Calculated properties

1. YCr3(BO3)4 (R32): DFT-PBE volume of the conventional unit cell (hexagonal axes, 60 atoms) 592.8 Å³